Computed values

Within PBE, TlHoTe2 in R-3m is found to have a unit cell volume (hexagonal axes, 12 atoms) of 419.5 Å³.